{"formula": "Y4BSe2S", "sg": "I-4m2", "xc": "r2SCAN meta-GGA", "unscreened plasma energy of free electrons [eV]": 3.29, "least unscreened plasma energy over polarisations [eV]": 2.87, "lowest plasmon [eV]": 16.92, "sunlight absorbed by an opaque piece [%]": 61, "daylight through a 10 nm film [%]": 53, "width of hyperbolic range [eV]": 0.00}
{"formula": "intermetallic Sc₂ZrPd₃", "sg": "Cmmm", "xc": "r2SCAN meta-GGA", "unscreened plasma energy of free electrons [eV]": 5.61, "least unscreened plasma energy over polarisations [eV]": 5.03, "lowest plasmon [eV]": 11.12, "plasmonic quality −ε1/ε2 at 633 nm": 0.92, "sunlight absorbed by an opaque piece [%]": 38, "daylight through a 10 nm film [%]": 58}
{"formula": "Hf4ZnGa11", "sg": "P4mm", "xc": "r2SCAN meta-GGA", "unscreened plasma energy of free electrons [eV]": 4.63, "least unscreened plasma energy over polarisations [eV]": 3.21, "lowest plasmon [eV]": 15.14, "sunlight absorbed by an opaque piece [%]": 40, "daylight through a 10 nm film [%]": 11, "width of hyperbolic range [eV]": 0.00}
{"formula": "intermetallic SrYSn₆", "sg": "P4/mmm", "xc": "r2SCAN meta-GGA", "unscreened plasma energy of free electrons [eV]": 6.03, "lowest plasmon [eV]": 13.32, "plasmonic quality −ε1/ε2 at 633 nm": 1.2, "sunlight absorbed by an opaque piece [%]": 22, "daylight through a 10 nm film [%]": 19, "width of hyperbolic range [eV]": 0.00}
{"formula": "intermetallic Mg₂Ir₂Zn", "sg": "P4/mbm", "xc": "r2SCAN meta-GGA", "unscreened plasma energy of free electrons [eV]": 3.81, "least unscreened plasma energy over polarisations [eV]": 2.79, "lowest plasmon [eV]": 14.66, "sunlight absorbed by an opaque piece [%]": 47, "daylight through a 10 nm film [%]": 21, "width of hyperbolic range [eV]": 0.45}
{"formula": "intermetallic FeCo₃", "sg": "P4/mmm", "xc": "r2SCAN meta-GGA", "unscreened plasma energy of free electrons [eV]": 7.11, "least unscreened plasma energy over polarisations [eV]": 6.67, "lowest plasmon [eV]": 12.06, "plasmonic quality −ε1/ε2 at 633 nm": 0.38, "sunlight absorbed by an opaque piece [%]": 31, "daylight through a 10 nm film [%]": 20}
{"formula": "intermetallic Mg₃Zn₂Ga₃", "sg": "Cmcm", "xc": "r2SCAN meta-GGA", "unscreened plasma energy of free electrons [eV]": 5.84, "least unscreened plasma energy over polarisations [eV]": 4.89, "lowest plasmon [eV]": 13.06, "plasmonic quality −ε1/ε2 at 633 nm": 0.45, "sunlight absorbed by an opaque piece [%]": 26, "daylight through a 10 nm film [%]": 12}
{"formula": "BaTeSe", "sg": "Imm2", "xc": "r2SCAN+rVV10", "unscreened plasma energy of free electrons [eV]": 3.55, "least unscreened plasma energy over polarisations [eV]": 0.22, "lowest plasmon [eV]": 10.62, "interband onset [eV]": 0.98, "sunlight absorbed by an opaque piece [%]": 62, "daylight through a 10 nm film [%]": 70}
{"formula": "Mg3Au4Al2", "sg": "C2/m", "xc": "r2SCAN meta-GGA", "unscreened plasma energy of free electrons [eV]": 7.08, "plasmonic quality −ε1/ε2 at 633 nm": 0.69, "sunlight absorbed by an opaque piece [%]": 24, "daylight through a 10 nm film [%]": 22, "width of hyperbolic range [eV]": 0.00, "mean interband ε2 from 800 to 2500 nm": 39}
{"formula": "Hf4IrPd", "sg": "P4/mcc", "xc": "r2SCAN meta-GGA", "unscreened plasma energy of free electrons [eV]": 2.19, "least unscreened plasma energy over polarisations [eV]": 2.02, "lowest plasmon [eV]": 15.44, "plasmonic quality −ε1/ε2 at 633 nm": 0.25, "sunlight absorbed by an opaque piece [%]": 39, "daylight through a 10 nm film [%]": 26}
{"formula": "ZrNiSiP", "sg": "P4/nmm", "xc": "r2SCAN meta-GGA", "unscreened plasma energy of free electrons [eV]": 3.60, "least unscreened plasma energy over polarisations [eV]": 2.21, "lowest plasmon [eV]": 19.23, "plasmonic quality −ε1/ε2 at 633 nm": 0.01, "sunlight absorbed by an opaque piece [%]": 45, "daylight through a 10 nm film [%]": 28}
{"formula": "Ba₇Ru₄O₁₅Cl₂", "sg": "R3̄m", "xc": "r2SCAN meta-GGA", "unscreened plasma energy of free electrons [eV]": 1.19, "least unscreened plasma energy over polarisations [eV]": 0.00, "lowest plasmon [eV]": 0.68, "width of clear window above plasmon [eV]": 0.55, "sunlight absorbed by an opaque piece [%]": 84, "daylight through a 10 nm film [%]": 90}
{"formula": "intermetallic Mg₇Bi", "sg": "P6̄m2", "xc": "r2SCAN meta-GGA", "unscreened plasma energy of free electrons [eV]": 5.18, "least unscreened plasma energy over polarisations [eV]": 4.65, "lowest plasmon [eV]": 11.39, "plasmonic quality −ε1/ε2 at 633 nm": 1.2, "sunlight absorbed by an opaque piece [%]": 19, "daylight through a 10 nm film [%]": 16}
{"formula": "Fe₂HfSb (iron hafnium antimonide)", "sg": "Fm3̄m", "xc": "r2SCAN meta-GGA", "unscreened plasma energy of free electrons [eV]": 3.43, "lowest plasmon [eV]": 19.44, "sunlight absorbed by an opaque piece [%]": 51, "daylight through a 10 nm film [%]": 29, "mean interband ε2 from 800 to 2500 nm": 22}
{"formula": "BaIn5", "sg": "P6/mmm", "xc": "r2SCAN meta-GGA", "unscreened plasma energy of free electrons [eV]": 5.50, "least unscreened plasma energy over polarisations [eV]": 3.36, "lowest plasmon [eV]": 10.50, "plasmonic quality −ε1/ε2 at 633 nm": 1.2, "sunlight absorbed by an opaque piece [%]": 25, "daylight through a 10 nm film [%]": 23}
{"formula": "Sc2PtSi2", "sg": "Immm", "xc": "r2SCAN meta-GGA", "unscreened plasma energy of free electrons [eV]": 4.13, "least unscreened plasma energy over polarisations [eV]": 2.63, "lowest plasmon [eV]": 17.49, "plasmonic quality −ε1/ε2 at 633 nm": 0.03, "sunlight absorbed by an opaque piece [%]": 48, "daylight through a 10 nm film [%]": 35}
{"formula": "CaLaB₁₂ (calcium lanthanum boride)", "sg": "Fm3̄m", "xc": "r2SCAN meta-GGA", "unscreened plasma energy of free electrons [eV]": 4.02, "lowest plasmon [eV]": 1.46, "width of clear window above plasmon [eV]": 0.61, "sunlight absorbed by an opaque piece [%]": 60, "daylight through a 10 nm film [%]": 66, "mean interband ε2 from 800 to 2500 nm": 5.6}
{"formula": "intermetallic CrAl₂", "sg": "Cmcm", "xc": "r2SCAN meta-GGA", "unscreened plasma energy of free electrons [eV]": 3.69, "least unscreened plasma energy over polarisations [eV]": 0.92, "lowest plasmon [eV]": 17.98, "sunlight absorbed by an opaque piece [%]": 47, "daylight through a 10 nm film [%]": 21, "width of hyperbolic range [eV]": 0.28}
{"formula": "Ca₂Rh₄PtSb₃ (calcium rhodium platinum antimonide)", "sg": "P4̄m2", "xc": "r2SCAN meta-GGA", "unscreened plasma energy of free electrons [eV]": 3.20, "least unscreened plasma energy over polarisations [eV]": 2.58, "lowest plasmon [eV]": 13.99, "plasmonic quality −ε1/ε2 at 633 nm": 0.35, "sunlight absorbed by an opaque piece [%]": 43, "daylight through a 10 nm film [%]": 31}
{"formula": "Ca₂Zn₃AlGe₄ (calcium zinc aluminum germanide)", "sg": "P4̄m2", "xc": "r2SCAN meta-GGA", "unscreened plasma energy of free electrons [eV]": 5.10, "least unscreened plasma energy over polarisations [eV]": 0.96, "lowest plasmon [eV]": 14.12, "sunlight absorbed by an opaque piece [%]": 42, "daylight through a 10 nm film [%]": 19, "width of hyperbolic range [eV]": 0.96}
{"formula": "ErIrGe", "sg": "Pnma", "xc": "r2SCAN meta-GGA", "unscreened plasma energy of free electrons [eV]": 2.64, "least unscreened plasma energy over polarisations [eV]": 2.14, "lowest plasmon [eV]": 17.80, "sunlight absorbed by an opaque piece [%]": 53, "daylight through a 10 nm film [%]": 31, "width of hyperbolic range [eV]": 0.00}
{"formula": "Ni8GaAs2", "sg": "C2/m", "xc": "r2SCAN meta-GGA", "unscreened plasma energy of free electrons [eV]": 3.64, "least unscreened plasma energy over polarisations [eV]": 3.13, "lowest plasmon [eV]": 18.58, "plasmonic quality −ε1/ε2 at 633 nm": 0.27, "sunlight absorbed by an opaque piece [%]": 39, "daylight through a 10 nm film [%]": 26}
{"formula": "SrMg4Ir", "sg": "Pmma", "xc": "r2SCAN meta-GGA", "unscreened plasma energy of free electrons [eV]": 3.52, "least unscreened plasma energy over polarisations [eV]": 2.70, "lowest plasmon [eV]": 10.44, "plasmonic quality −ε1/ε2 at 633 nm": 0.77, "sunlight absorbed by an opaque piece [%]": 34, "daylight through a 10 nm film [%]": 39}
{"formula": "La₅PSe₄", "sg": "I4/mmm", "xc": "r2SCAN+rVV10", "unscreened plasma energy of free electrons [eV]": 4.57, "least unscreened plasma energy over polarisations [eV]": 4.06, "lowest plasmon [eV]": 11.38, "sunlight absorbed by an opaque piece [%]": 50, "daylight through a 10 nm film [%]": 71, "width of hyperbolic range [eV]": 0.00}